PtAg2Au2 in Cm
functional: HSEsol
conventional cell volume: 163.7 Å³
number of formula units Z: 2

Hf2Cu2SnSiAs2 in P-4m2
functional: PBEsol
conventional cell volume: 132.4 Å³
number of formula units Z: 1
volume per atom: 16.55 Å³

CsTlInNbTe4 in I222
functional: AM05
conventional cell volume: 626.6 Å³
number of atoms in the cell: 16

RuIn3 in P42/mnm
functional: r2SCAN+D3(BJ)-ATM
conventional cell volume: 356.1 Å³
number of atoms in the cell: 16

InGa3As4 in P-43m
functional: GFN1-xTB (tight binding)
conventional cell volume: 194.4 Å³
number of atoms in the cell: 8
volume per atom: 24.30 Å³

ZnFeAuSe3 in P21
functional: r2SCAN+rVV10
conventional cell volume: 275.3 Å³
number of formula units Z: 2

Y3LuZr2P6 in Amm2
functional: r2SCAN+SOC
conventional cell volume: 501.2 Å³
number of atoms in the cell: 24

Na2LiSn in P63/mmc
functional: LDA
conventional cell volume (8 atoms): 200.5 Å³

WFe2Ir in I-4m2
functional: r2SCAN
conventional cell volume: 106.8 Å³
number of atoms in the cell: 8

GeSi3O8 in C2
functional: rigid-ion Morse (force field)
conventional cell volume: 347.7 Å³
number of atoms in the cell: 24

PbNbNO2 in I4cm
functional: r2SCAN
conventional cell volume: 281.4 Å³
number of atoms in the cell: 20
volume per atom: 14.07 Å³

Al4NP2As in R3m
functional: GFN1-xTB (tight binding)
conventional cell volume (hexagonal axes, Z = 3): 462.4 Å³

PrNi in Cmcm
functional: r2SCAN+rVV10
conventional cell volume (Z = 4): 174.8 Å³

Sc2TiCo5B2 in P4/mbm
functional: r2SCAN
conventional cell volume: 228.0 Å³
number of atoms in the cell: 20
volume per atom: 11.40 Å³

TaVGeC in P-3m1
functional: r2SCAN
conventional cell volume: 103.9 Å³
number of atoms in the cell: 8
volume per atom: 12.99 Å³

Sr4ZnMg in P4/mmm
functional: r2SCAN
conventional cell volume: 241.6 Å³
number of formula units Z: 1

MgCdSe2 in P3m1
functional: PBE
conventional cell volume: 112.9 Å³
number of formula units Z: 1

orthorhombic SrCuO2
functional: PBEsol
conventional cell volume: 225.5 Å³
number of atoms in the cell: 16
volume per atom: 14.09 Å³

Th3Al4 in Immm
functional: r2SCAN
conventional cell volume (14 atoms): 358.7 Å³
volume per atom: 25.62 Å³

SnSiO4 in I41/amd
functional: rigid-ion Morse (force field)
conventional cell volume: 258.0 Å³
number of atoms in the cell: 24

LaPtSb in P-6m2
functional: PET-MAD-S 1.6 (machine-learned potential)
conventional cell volume: 76.58 Å³
number of atoms in the cell: 3

HfZrS4 in P2/m
functional: PBE+D3(BJ)
conventional cell volume (6 atoms): 130.0 Å³

Ni3Si (trinickel silicide) in I4/mmm
functional: PET-OMat-S (machine-learned potential)
conventional cell volume (Z = 2): 85.81 Å³
volume per atom: 10.73 Å³

HfCo2BSi in I4mm
functional: r2SCAN+rVV10
conventional cell volume (10 atoms): 114.2 Å³
volume per atom: 11.42 Å³